Simulation summary

| crystal | space group | case | functional | remark | result |
|---|---|---|---|---|---|
| ordered Sn<sub>0.375</sub>Si<sub>0.125</sub>Ge<sub>0.5</sub> | Cm | +3% uniaxial strain parallel to [001] | PET-OMat-S (machine-learned potential) | - | min. optical phonon freq. at Γ (imag. as negative) 37.96 1/cm |
| ordered AlP<sub>0.75</sub>As<sub>0.25</sub> | P-4m2 | +2% biaxial strain in (001), no Poisson relaxation | DFT-HSE06 | - | min. optical phonon freq. at Γ (imag. as negative) 105.6 1/cm |
| Cd<sub>5</sub>HgS<sub>6</sub> (cadmium mercury sulfide) | P3m1 | - | DFT-r2SCAN | - | min. optical phonon freq. at Γ (imag. as negative) 21.17 1/cm; directionally averaged lattice thermal conductivity κ<sub>L</sub> at 300 K 3.522 W m⁻¹ K⁻¹; κ<sub>L</sub> perpendicular to c at 300 K 4.333 W m⁻¹ K⁻¹; mean κ<sub>lat</sub> of the monoisotopic crystal at T = 300 K 3.633 W m⁻¹ K⁻¹ |
| RuAu5 | Cmmm | - | DFT-r2SCAN | - | min. optical phonon freq. at Γ (imag. as negative) 70.46 1/cm |
| Sn2Ge2SSe3 | R3m | +0.75% uniaxial strain along [11-20] | MACE-MPA-0 (machine-learned potential) | doubtful: it relaxed to a cell whose proportions differ from the given one's by over 8% | min. optical phonon freq. at Γ (imag. as negative) 42.41 1/cm |
| ordered Mg<sub>0.5</sub>Zn<sub>0.5</sub>O | Pmc2<sub>1</sub> | - | DFT-PBEsol | - | min. optical phonon freq. at Γ (imag. as negative) 95.58 1/cm; relative permittivity ε<sub>r</sub> (electronic contribution, averaged over directions) 3.764; long-wavelength refractive index n<sub>∞</sub> averaged over polarisation directions 1.940 |
| Ge<sub>2</sub>Si<sub>3</sub>C<sub>3</sub> | P3m1 | [11-20], [1-100] shear strain component = +1.5% | DFT-r2SCAN | - | min. optical phonon freq. at Γ (imag. as negative) 72.83 1/cm |
| Cs<sub>2</sub>PbBr<sub>2</sub>At<sub>2</sub> | I4/mmm | pressure: 1.5 GPa | DFT-PBEsol | - | min. optical phonon freq. at Γ (imag. as negative) 18.94 1/cm; relative permittivity ε<sub>r</sub> (electronic contribution, averaged over directions) 4.776 |
| Cs<sub>4</sub>RbCuO<sub>2</sub>Te | P4/mmm | [110], [001] shear strain component = +2.25% | DFT-r2SCAN | - | min. optical phonon freq. at Γ (imag. as negative) 28.90 1/cm |
| PbNb<sub>2</sub>O<sub>6</sub> (lead niobium oxide) | C2/m | ε<sub>biax</sub> = +3% in the (001) plane | DFT-HSE06 | - | min. optical phonon freq. at Γ (imag. as negative) 38.53 1/cm |
| antiperovskite Sr<sub>3</sub>SnO | Pm-3m | - | AM05 | - | min. optical phonon freq. at Γ (imag. as negative) 84.11 1/cm |
| intermetallic La<sub>4</sub>RuCu | Cmmm | - | DFT-PBEsol | - | min. optical phonon freq. at Γ (imag. as negative) -28.33 1/cm |
| NiSnF<sub>6</sub> (nickel tin fluoride) | R-3 | pressure: 5 GPa | DFT-r2SCAN | - | min. optical phonon freq. at Γ (imag. as negative) 157.5 1/cm |
| ordered Rb<sub>3</sub>TeSe<sub>0.5</sub>S<sub>0.5</sub> | P3 | - | DFT-r2SCAN | - | min. optical phonon freq. at Γ (imag. as negative) 50.15 1/cm |
| Ca2In2O5 | I-42m | - | DFT-r2SCAN | - | min. optical phonon freq. at Γ (imag. as negative) 153.8 1/cm; relative permittivity ε<sub>r</sub> (electronic contribution, averaged over directions) 3.954; long-wavelength refractive index n<sub>∞</sub> averaged over polarisation directions 1.989; Δn (n<sub>e</sub> − n<sub>o</sub>) 0.062 |
| Cs<sub>2</sub>CaTe<sub>2</sub> (cesium calcium telluride) | Ibam | - | DFT-r2SCAN | - | min. optical phonon freq. at Γ (imag. as negative) 32.76 1/cm; relative permittivity ε<sub>r</sub> (electronic contribution, averaged over directions) 3.624; long-wavelength refractive index n<sub>∞</sub> averaged over polarisation directions 1.904 |
| MgWO<sub>4</sub> (magnesium tungsten oxide) | P2<sub>1</sub>/c | - | DFT-PBEsol | - | min. optical phonon freq. at Γ (imag. as negative) 12.59 1/cm |
| ordered Cd<sub>0.5</sub>Hg<sub>0.5</sub>S | R3m | - | DFT-PBEsol | - | min. optical phonon freq. at Γ (imag. as negative) 22.78 1/cm |
| intermetallic NiPtAl<sub>2</sub> | P4/mmm | - | BEEF-vdW | - | min. optical phonon freq. at Γ (imag. as negative) 99.59 1/cm |
| MgCd<sub>2</sub>ZnSO<sub>3</sub> | Pm | - | DFT-HSE06 | - | min. optical phonon freq. at Γ (imag. as negative) 66.28 1/cm |
| intermetallic MgCo | P4/mmm | - | PET-OMat-S (machine-learned potential) | - | min. optical phonon freq. at Γ (imag. as negative) 259.1 1/cm |
| 211 MAX phase V<sub>2</sub>AlC | - | +1.5% uniaxial strain parallel to [1-100] | DFT-PBEsol | - | min. optical phonon freq. at Γ (imag. as negative) 110.1 1/cm |
| Sr4NBiO | I4mm | - | DFT-PBEsol | - | min. optical phonon freq. at Γ (imag. as negative) -125.2 1/cm |
| Mn<sub>3</sub>ZnC (manganese zinc carbide) | Pm-3m | +2.4% biaxial strain in (110), no Poisson relaxation | DFT-PBEsol | - | min. optical phonon freq. at Γ (imag. as negative) 160.4 1/cm |
| LiYTe<sub>2</sub> (lithium yttrium telluride) | P4/mmm | - | vdW-DF-cx | - | min. optical phonon freq. at Γ (imag. as negative) 44.93 1/cm |
| Mn6N | P-31m | +0.8% biaxial strain in the (0001) plane | DFT-PBEsol | - | min. optical phonon freq. at Γ (imag. as negative) 186.7 1/cm |
| NiTe | R-3m | -2% uniaxial strain along [1-100] | HSE06+D3(BJ) | - | min. optical phonon freq. at Γ (imag. as negative) 92.26 1/cm |
| B20 NiSi | P2<sub>1</sub>3 | ε<sub>biax</sub> = -2% in the (001) plane | MACE-MPA-0 (machine-learned potential) | - | min. optical phonon freq. at Γ (imag. as negative) 132.0 1/cm |
| GaAl<sub>3</sub>As<sub>2</sub>BiSb | Cm | - | DFT-r2SCAN | - | min. optical phonon freq. at Γ (imag. as negative) 45.83 1/cm |
| Cs2ThAu2Te4 | C2/m | - | PET-MAD-S 1.6 (machine-learned potential) | - | min. optical phonon freq. at Γ (imag. as negative) 18.50 1/cm |
| Mg<sub>6</sub>SSe<sub>5</sub> | C2/m | - | MACE-MPA-0 (machine-learned potential) | - | min. optical phonon freq. at Γ (imag. as negative) 90.73 1/cm |
| intermetallic Ta<sub>5</sub>Pd<sub>2</sub> | I4/mmm | - | DFT-PBEsol | - | min. optical phonon freq. at Γ (imag. as negative) 69.20 1/cm |